Within DFT (r2SCAN), Sc$_2$Nb$_3$Ge$_3$ (space group Amm2, No. 38) is found to have a cell volume of 575.0 Å³ and a number of atoms in the cell of 32.
Within DFT-PBEsol, K$_2$NbRuO$_6$ (space group Fm-3m, No. 225) is found to have a cell volume (Z = 4) of 480.6 Å³.